Computed values

crystal & method & remark & result \\
\hline
Ge(100)/ZnGa$_{2}$O$_{4}$(100) interface & r2SCAN+rVV10 & - & W$_{sep}$ 1.45 J/m2; minimum distance across the interface d$_{min}$ 1.83 Å; interface dipole Δ -0.691 eV \\
InSb(110)/ZnSnSb$_{2}$(110) interface & r2SCAN+rVV10 & - & W$_{sep}$ 1.20 J/m2; closest atomic contact across the interface 2.60 Å; interface dipole Δ -0.18 eV \\
Al(111)/MgPSe$_{3}$(0001) interface, lattice match 2 & r2SCAN+rVV10 & this method failed a lab check: work of separation & W$_{sep}$ 0.423 J/m2 \\
Ba$_{2}$NF(01$\bar{1}$2)/hexagonal MoTe$_{2}$(0001) interface, lattice match 2 & r2SCAN+rVV10 & - & W$_{sep}$ 0.457 J/m2; minimum distance across the interface d$_{min}$ 3.54 Å \\
NbSe$_{2}$(0001)/HgF$_{2}$(111) interface & r2SCAN+rVV10 & this method failed a lab check: work of separation & W$_{sep}$ 0.406 J/m2 \\
Ge(100)/DyCl$_{3}$(001) interface & r2SCAN+rVV10 & - & W$_{sep}$ 0.36 J/m2; minimum distance across the interface d$_{min}$ 2.49 Å; interface dipole Δ -0.35 eV \\
MgSiAs$_{2}$(110)/Si$_{3}$Ge(210) [diamond structure (310)] interface & r2SCAN+rVV10 & - & W$_{sep}$ 1.78 J/m2; minimum distance across the interface d$_{min}$ 2.38 Å; interface dipole Δ -0.31 eV \\
Na(100)/Mo$_{3}$Al$_{2}$C(100) interface, lattice match 2 & r2SCAN+rVV10 & - & W$_{sep}$ 1.40 J/m2; minimum distance across the interface d$_{min}$ 2.46 Å; work function of Na minus that of Mo$_{3}$Al$_{2}$C -1.60 eV \\
Ir(001) bonded to NaTaO$_{3}$(120) & r2SCAN+rVV10 & this method failed a lab check: a work of adhesion's change between two substrates & W$_{sep}$ 1.32 J/m2; work of adhesion (capped at twice the metal surface energy) 1.32 J/m2; Young–Dupré contact angle 129 ° \\
δ-NbN(100)/Rb$_{2}$HgO$_{2}$(001) interface & r2SCAN+rVV10 & this method failed a lab check: work of separation & W$_{sep}$ 0.323 J/m2 \\
Cu$_{2}$ZnGeTe$_{4}$(001)/AlP(100) interface & r2SCAN+rVV10 & - & W$_{sep}$ 1.24 J/m2; minimum distance across the interface d$_{min}$ 2.22 Å \\
Fm-3m TiC(100) on I41/amd YSi2(001) & r2SCAN+rVV10 & - & W$_{sep}$ 2.25 J/m2; minimum distance across the interface d$_{min}$ 1.81 Å; work function of TiC minus that of YSi$_{2}$ 0.12 eV \\
Ba$_{2}$NF(01$\bar{1}$2)/TiO$_{2}$(101) (I4$_{1}$/amd) interface, lattice match 2 & r2SCAN+rVV10 & - & W$_{sep}$ 0.743 J/m2; minimum distance across the interface d$_{min}$ 2.76 Å \\
Ta(100)/BaGeF$_{6}$(10$\bar{1}$0) interface & r2SCAN+rVV10 & this method failed a lab check: work of separation & W$_{sep}$ 2.04 J/m2 \\
La$_{2}$Si$_{2}$O$_{7}$(001)/MgF$_{2}$(101) interface & r2SCAN+rVV10 & - & W$_{sep}$ 1.20 J/m2; minimum distance across the interface d$_{min}$ 1.96 Å; interface dipole Δ -0.29 eV \\
Bi(0001)/GaS(0001) interface & r2SCAN+rVV10 & this method failed a lab check: work of separation & W$_{sep}$ 0.23 J/m2 \\